First-principles data

crystal; space group; case; method; remark; result
BeZnSi₂P₄; I4̄; Li substituting for Zn; r2SCAN with HSE06 band edges; -; "(0/-1) charge transition level above the VBM 0.07 eV; (0/-1) charge transition level below the CBM 1.90 eV"
KTi2Cl6; C2/m; -; r2SCAN with spin–orbit coupling; -; magnetization due to electron spin 0.14 T
CaMgSi; Pnma; -; r2SCAN; -; "K/μ 1.21; P-wave velocity V_P 7.07 km/s; transverse wave speed c_T 4.44 km/s; Debye-averaged speed of sound 4.89 km/s; characteristic Debye temperature Θ 513 K; minimum lattice thermal conductivity 1.1 W/mK"
Sn5Sb4Te; Immm; -; r2SCAN+rVV10; -; "Sn 5s PDOS at E_F (states/eV/Sn atom) 0.13; Sn 5p PDOS at E_F (states/eV/Sn atom) 0.24; Sb 5s PDOS at E_F (states/eV/Sb atom) 0.029; Sb 5p PDOS at E_F (states/eV/Sb atom) 0.38; Te 5s PDOS at E_F (states/eV/Te atom) 0.018; Te 5p PDOS at E_F (states/eV/Te atom) 0.29"
C₂₂H₁₂Se₄; P1̄; -; HSE06+D3(BJ); -; CBM effective mass 1.94 m0
Hg₂In₂Cl₃; P1̄; -; r2SCAN+rVV10; -; "closest In–Cl contact distance 2.71 Å; Hg–Hg nearest-neighbor distance 2.81 Å"
Sr2AuAs; Fm-3m; -; r2SCAN; -; softest optical mode frequency at q = 0 (negative if unstable) 64.77 cm⁻¹
YPu₂I₆; C2/m; -; r2SCAN+rVV10; -; electronic density of states N(E_F) with SO coupling 0.71 per eV per atom
monoclinic Ga₂O₃; -; H at an interstitial site neighboring F substituting for O; r2SCAN; -; pairing energy (F_O (q = +1) + Hᵢ (q = +1) ⇌ (F_O-Hᵢ) (q = +2), energy cost of separating the pair) -0.34 eV
Hf₄AuC₂S; P6̄m2; -; MACE-MPA-0 (machine-learned potential); -; average volume per atom 15.8 Å³/atom
Mn2GeO4; Pbam; -; r2SCAN+U; -; "m_e* along c 0.32 m0; effective mass of electrons along the crystallographic b axis 0.32 m0; electron effective mass along a 0.34 m0"
KFeCr2O8; P-3; -; HSE06; -; max. abs. magnetic moment per Fe atom (within atomic spheres) 4.04 μB
Li₂Pt₃B; P4₃32; -; HSE06+D3; -; formation energy per atom -0.64 eV per atom
GdVO2(SeO3)2; P21/m; -; r2SCAN; -; "avg. Bader charge (Gd) 2.28 e; avg. Bader charge (V) 2.33 e; avg. Bader charge (Se) 2.13 e; avg. Bader charge (O) -1.11 e"
Y₆AgAl₂; Immm; -; r2SCAN; -; "Y 4d PDOS at E_F (states/eV/Y atom) 0.64; Ag 4d PDOS at E_F (states/eV/Ag atom) 0.067; Al 3p PDOS at E_F (states/eV/Al atom) 0.39"
Zn2GeS4; I-4; -; r2SCAN; -; formation energy per atom -0.71 eV per atom
ZrPdGa2; Pnma; -; r2SCAN; -; "plasma energy 1.42 eV; root mean square (RMS) electron velocity on the Fermi surface 3.18 ×10⁵ m/s; product of electrical resistivity ρ and carrier mean free path λ 83.5 ×10⁻¹⁶ Ω m²; ω_p,min 1.19 eV; maximum plasma frequency 1.73 eV; ρλ product along the best axis 59.6 ×10⁻¹⁶ Ω m²"
TlAcTiS₄; P2₁/m; -; r2SCAN+rVV10; -; "E_above_hull 32 meV/atom; crystal binding energy relative to isolated atoms 4.98 eV per atom; calculated density 5.24 g/cm^3; formation energy per atom including spin-orbit coupling -1.612 eV per atom"
chalcopyrite AgGaTe₂(101) covered by orthorhombic MgGeN₂(010); -; -; r2SCAN+rVV10 with HSE06 band edges; -; "valence band offset of MgGeN₂ with respect to AgGaTe₂ -1.89 eV; conduction band offset of MgGeN₂ with respect to AgGaTe₂ 1.22 eV"
NaH3Se2O6; P21/c; -; PBEsol; -; "lattice constant a 5.760 Å; unit-cell edge length b 4.785 Å; unit-cell angle β 117.96 deg"
SrAt₂·2H₂O; C2/c; -; r2SCAN; -; "O 2p PDOS per atom integrated over occupied states 5.0; VBM-referenced center of mass of the occupied O 2p partial DOS -6.64 eV; H 1s PDOS per atom integrated over occupied states 0.4; VBM-referenced center of mass of the occupied H 1s partial DOS -9.06 eV; At 6p PDOS per atom integrated over occupied states 5.7; VBM-referenced center of mass of the occupied At 6p partial DOS -1.56 eV"
ZnBeGe₂N₄; I4̄; Al substituting for Zn; r2SCAN with HSE06 band edges; -; "(+1/0) charge transition level above the VBM 3.79 eV; (+1/0) charge transition level below the CBM 0.04 eV"
Pd8Ag; I4/mmm; -; PET-OMat-S (machine-learned potential); without LO-TO splitting; ω_max(Γ) 184 cm⁻¹
ordered Sc₀.₅In₀.₅N; C2/m; uniaxial strain ∥ [001]: -1.2%; r2SCAN; -; "lattice constant a 10.79 Å; unit-cell edge length b 3.263 Å; unit-cell edge length c 5.537 Å; calculated density 6.486 g/cm^3; average nearest-neighbor distance ⟨d_NN⟩ 2.262 Å; shortest center-to-vertex distance in the N coordination polyhedron 2.249 Å"